Computed values

When HoTlS2 [R-3m] is calculated with r²SCAN with spin–orbit coupling, the undoped Seebeck coefficient at 900 K is 367 μV/K. When Ag2CaTe2 [P-3m1] is calculated with HSE06 with spin–orbit coupling, the undoped Seebeck coefficient at 900 K is -477 μV/K. We ran HSE06 with spin–orbit coupling on SrIn [Fdd2] and found that its intrinsic Seebeck coefficient along the a axis at 300 K is -48 μV/K, its intrinsic Seebeck coefficient along the a axis at 600 K is -63 μV/K, its intrinsic Seebeck coefficient along the a axis at 900 K is -66 μV/K, its b-axis Seebeck coefficient αb (undoped, T = 300 K) is -69 μV/K, its b-axis Seebeck coefficient αb (undoped, T = 600 K) is -115 μV/K and its b-axis Seebeck coefficient αb (undoped, T = 900 K) is -127 μV/K. When SrIn2 [P63/mmc] is calculated with HSE06 with spin–orbit coupling, the intrinsic Seebeck coefficient along the a axis at 300 K is -29 μV/K, the intrinsic Seebeck coefficient along the a axis at 600 K is -51 μV/K, the intrinsic Seebeck coefficient along the a axis at 900 K is -66 μV/K, the undoped c-axis Seebeck coefficient at 300 K is 13 μV/K, the undoped c-axis Seebeck coefficient at 600 K is 14 μV/K and the undoped c-axis Seebeck coefficient at 900 K is 12 μV/K. We ran r²SCAN with spin–orbit coupling on Ta3B2 [P4/mbm] (remark: The undoped crystal's own electrons and holes change the coefficient by 10 μV/K or more up to 10²¹ per cm³ at 300 K, up to 10²¹ at 600 K and up to 10²¹ at 900 K, and the second set's often at heavier doping and lower temperature too. Those values hang on the overlap, and on giving electrons and holes the same relaxation time. r2SCAN can close a real gap) and found that its intrinsic Seebeck coefficient along the a axis at 300 K is 3 μV/K, its intrinsic Seebeck coefficient along the a axis at 600 K is 7 μV/K, its intrinsic Seebeck coefficient along the a axis at 900 K is 11 μV/K, its undoped c-axis Seebeck coefficient at 300 K is 6 μV/K, its undoped c-axis Seebeck coefficient at 600 K is 14 μV/K and its undoped c-axis Seebeck coefficient at 900 K is 19 μV/K. When Rh3DyC [Pm-3m] is calculated with r²SCAN with spin–orbit coupling (remark: The undoped crystal's own electrons and holes change the coefficient by 10 μV/K or more up to 10²⁰ per cm³ at 300 K, up to 10²⁰ at 600 K and up to 10²¹ at 900 K, and the second set's often at heavier doping and lower temperature too. Those values, of which some even have their sign reversed, hang on the overlap, and on giving electrons and holes the same relaxation time. r2SCAN can close a real gap. In the DFT code and without spin-orbit coupling, HSE06 gives these bands no gap), the undoped Seebeck coefficient at 300 K is -10 μV/K, the undoped Seebeck coefficient at 600 K is -12 μV/K and the undoped Seebeck coefficient at 900 K is -7 μV/K. We ran r²SCAN with spin–orbit coupling on hexagonal cadmium telluride (remark: The undoped crystal's own electrons and holes change the coefficient by 10 μV/K or more up to 10¹⁸ per cm³ at 900 K, and the second set's often at heavier doping and lower temperature too. Those values hang on the gap, and on giving electrons and holes the same relaxation time. r2SCAN usually makes a gap too narrow. HSE06 gives these bands a gap of 1.32 eV) and found that its undoped Seebeck coefficient at 600 K is -642 μV/K and its undoped Seebeck coefficient at 900 K is -422 μV/K. When VCuK2S4 [Fddd] is calculated with r²SCAN with spin–orbit coupling (remark: The undoped crystal's own electrons and holes change the coefficient by 10 μV/K or more up to 10¹⁸ per cm³ at 900 K, and the second set's often at heavier doping and lower temperature too. Those values hang on the gap, and on giving electrons and holes the same relaxation time. r2SCAN usually makes a gap too narrow. HSE06 gives these bands a gap of 2.29 eV), the undoped Seebeck coefficient at 900 K is 304 μV/K. When ZnPd5Se [P4/mmm] is calculated with r²SCAN with spin–orbit coupling (remark: The undoped crystal's own electrons and holes change the coefficient by 10 μV/K or more up to 10²¹ per cm³ at 300 K, up to 10²¹ at 600 K and up to 10²¹ at 900 K, and the second set's often at heavier doping and lower temperature too. Those values hang on the overlap, and on giving electrons and holes the same relaxation time. r2SCAN can close a real gap. HSE06 gives these bands no gap), the undoped Seebeck coefficient at 300 K is 14 μV/K, the undoped Seebeck coefficient at 600 K is 27 μV/K and the undoped Seebeck coefficient at 900 K is 36 μV/K. We ran HSE06 with spin–orbit coupling on HgAsP [R3m] and found that its intrinsic Seebeck coefficient along the a axis at 600 K is -682 μV/K, its intrinsic Seebeck coefficient along the a axis at 900 K is -507 μV/K, its undoped c-axis Seebeck coefficient at 600 K is 381 μV/K and its undoped c-axis Seebeck coefficient at 900 K is 265 μV/K. We ran HSE06 with spin–orbit coupling on Ba3Ir(CN)3 [P63/m] and found that its intrinsic Seebeck coefficient along the a axis at 600 K is -797 μV/K, its intrinsic Seebeck coefficient along the a axis at 900 K is -584 μV/K, its undoped c-axis Seebeck coefficient at 600 K is 316 μV/K and its undoped c-axis Seebeck coefficient at 900 K is 236 μV/K. When Bi4Ca3Ba2 [P21/c] is calculated with HSE06 with spin–orbit coupling, the undoped Seebeck coefficient along the third-best conducting direction at 300 K is -270 μV/K, the undoped Seebeck coefficient along the third-best conducting direction at 600 K is -145 μV/K and the undoped Seebeck coefficient along the third-best conducting direction at 900 K is -123 μV/K. When ZnLaCsTe3 [Cmcm] is calculated with r²SCAN with spin–orbit coupling, the intrinsic Seebeck coefficient along the a axis at 900 K is -296 μV/K, the b-axis Seebeck coefficient αb (undoped, T = 900 K) is 553 μV/K and the undoped c-axis Seebeck coefficient at 900 K is -569 μV/K. We ran HSE06 with spin–orbit coupling on ordered Mg0.5Hg0.5SnP2 [I-4] and found that its intrinsic Seebeck coefficient along the a axis at 900 K is -471 μV/K and its undoped c-axis Seebeck coefficient at 900 K is -409 μV/K. When ordered Mg0.25Hg0.5Cd0.25S [I-42m] is calculated with r²SCAN with spin–orbit coupling (remark: The undoped crystal's own electrons and holes change the coefficient by 10 μV/K or more up to 10¹⁸ per cm³ at 900 K, and the second set's often at heavier doping and lower temperature too. Those values hang on the gap, and on giving electrons and holes the same relaxation time. r2SCAN usually makes a gap too narrow. HSE06 gives these bands a gap of 1.74 eV), the intrinsic Seebeck coefficient along the a axis at 600 K is -686 μV/K, the intrinsic Seebeck coefficient along the a axis at 900 K is -430 μV/K, the undoped c-axis Seebeck coefficient at 600 K is -691 μV/K and the undoped c-axis Seebeck coefficient at 900 K is -438 μV/K. We ran HSE06 with spin–orbit coupling on Sb2SeS2 [R-3m] and found that its undoped Seebeck coefficient at 600 K is -206 μV/K and its undoped Seebeck coefficient at 900 K is -112 μV/K.